Computed values

| formula | space group | case | functional | remark | result | lab value |
|---|---|---|---|---|---|---|
| monoclinic cesium rubidium uranium selenide Cs₂RbUSe₄ | P2/m | - | r2SCAN+rVV10 | - | b-axis electron effective mass 2.8 m0; me* at 2° from [101] 22 m0 | - |
| monoclinic tantalum telluride Ta₂Te₃ (001) surface | C2/m | - | rev-vdW-DF2 | - | work function Φ 4.83 eV | - |
| triclinic Ca₂N₂Se | P1̄ | - | HSE06 | - | computed band-gap energy 1.71 eV | - |
| tetragonal LaPd₂GeP | I4mm | - | r2SCAN | - | ε1 at 633 nm 3.8; Im(ε) at 633 nm 15 | - |
| rhombohedral lithium strontium tantalum oxide LiSr₃TaO₆ | R3̄c | hole-type charge carriers | HSE06+SOC | - | absolute Seebeck coefficient S(T = 300 K) at doping level N = 1e+18 cm⁻³ 720 μV/K; absolute Seebeck coefficient S(T = 300 K) at doping level N = 1e+19 cm⁻³ 522 μV/K; absolute Seebeck coefficient S(T = 300 K) at doping level N = 1e+20 cm⁻³ 325 μV/K; absolute Seebeck coefficient S(T = 300 K) at doping level N = 1e+21 cm⁻³ 141 μV/K | - |
| rhombohedral potassium cerium titanium selenide K₃Ce₃TiSe₈ | R3̄m | - | r2SCAN+rVV10 | - | mean atomic volume 31.4 Å³ per atom | - |
| tetragonal Sm₂CoGa₈ intermetallic | P4/mmm | - | r2SCAN | - | plasma energy ħω_p 4.96 eV; √⟨v_F²⟩ 7.18 ×10⁵ m/s; ρ0 × λ 15.2 ×10⁻¹⁶ Ω m²; minimum plasma frequency 3.19 eV; max. plasma freq. 5.64 eV; product of resistivity and electron mean free path along the most favourable axis 12.0 ×10⁻¹⁶ Ω m² | - |
| tetragonal scandium titanium rhodium boride Sc₂TiRh₅B₂ | P4/mbm | - | r2SCAN+SOC | The undoped crystal's own electrons and holes change the coefficient by 10 μV/K or more up to 10²¹ per cm³ at 300 K, up to 10²¹ at 600 K and up to 10²¹ at 900 K, and the second set's often at heavier doping and lower temperature too. Those values, of which some even have their sign reversed, hang on the overlap, and on giving electrons and holes the same relaxation time. r2SCAN can close a real gap | 300 K thermoelectric power (TEP) without doping -6 μV/K; 600 K thermoelectric power (TEP) without doping -9 μV/K; 900 K thermoelectric power (TEP) without doping -11 μV/K | - |
| RhPb2 | I4/mcm | on the lattice of RhSn2 | r2SCAN | - | softest optical mode frequency at q = 0 (negative if unstable) 80.76 cm-1 | - |
| bridgmanite (magnesium metasilicate) | - | - | r2SCAN0+SOC | - | computed smallest direct gap 9.825 eV | MgSiO3 (enstatite, Pbca): band gap 8.8 eV (300 K, normal-incidence specular reflectance) |
| tetragonal strontium palladium phosphide SrPdP | I4₁md | -1.5% strain along the [100] axis, no transverse cell relaxation | HSE12 | - | density of states within about 0.2 eV of the Fermi energy 0.310 states/eV per atom; strain energy per atom 1.947 meV/atom; uniaxial normal stress (compression negative) -1.917 GPa | - |
| monoclinic tantalum selenide Ta₂Se | C2/m | - | r2SCAN | - | plasma energy ħω_p 2.70 eV; √⟨v_F²⟩ 3.25 ×10⁵ m/s; ρ0 × λ 23.7 ×10⁻¹⁶ Ω m²; minimum plasma frequency 2.33 eV; max. plasma freq. 3.10 eV; product of resistivity and electron mean free path along the most favourable axis 19.1 ×10⁻¹⁶ Ω m² | - |
| Ba9In4H | I4/m | - | r2SCAN | - | incompressibility 19 GPa | - |
| hexagonal Na₃Ca₃Sb₂Bi | P6̄2m | - | PET-OMat-S (machine-learned potential) | - | incompressibility 31 GPa | - |
| MgCu2Ag | Pmmn | - | r2SCAN | - | plasma energy ħω_p 7.69 eV; √⟨v_F²⟩ 11.0 ×10⁵ m/s; ρ0 × λ 9.56 ×10⁻¹⁶ Ω m²; minimum plasma frequency 7.12 eV; max. plasma freq. 8.53 eV; product of resistivity and electron mean free path along the most favourable axis 7.93 ×10⁻¹⁶ Ω m² | - |
| orthorhombic Ti₃Ga₅ intermetallic | Pmmm | - | HSE06 | - | mean atomic volume 15.5 Å³ per atom | - |
| tetragonal Sr₂AgCuSe₂F₂ | P4̄m2 | - | r2SCAN | - | effective mass of electrons in the (001) plane 0.28 m0; me*[001] 0.41 m0 | - |
| C19H12ClF3O3 | P-1 | - | r2SCAN+rVV10 | - | energy above the ground-state hull 324 meV/atom; energy of cohesion 5.19 eV/atom; density ρ 1.61 g cm⁻³ | - |
| Al3BP3N | Pmm2 | - | PBEsol | - | mean atomic volume 15.5 Å³ per atom | - |
| orthorhombic W₆CoPtNi₄ intermetallic | Amm2 | biaxially strained by -1.5% in the (100) plane | PBEsol | - | mean atomic volume 13.0 Å³ per atom | - |
| orthorhombic SrPdIn₂ intermetallic | Cmcm | Si as a dilute alloying solute | r2SCAN | it replaces In | dissolution enthalpy under solute-saturated conditions 0.69 eV; change in volume on solute incorporation -6.6 Å³ per solute atom | - |
| tetragonal AlBP₂ | P4̄m2 | - | PBEsol | - | mean atomic volume 15.7 Å³ per atom | - |
| trigonal barium magnesium antimonide BaMg₂Sb₂ | P3̄m1 | Mg-site vacancy, growth conditions most conducive to defect formation | r2SCAN+rVV10 with HSE06 band edges | - | defect formation energy with EF halfway between the VBM and CBM 1.39 eV | - |
| monoclinic niobium vanadium sulfide NbV₂S₆ | C2/m | - | r2SCAN+rVV10 | metallic, and in good metals electrons carry most of the heat | B/G ratio 1.58; longitudinal sound velocity vL 4.16 km/s; S-wave velocity VS 2.44 km/s; mean sound velocity vm 2.70 km/s; characteristic Debye temperature Θ 301 K; minimum lattice thermal conductivity 0.71 W/(m·K) | - |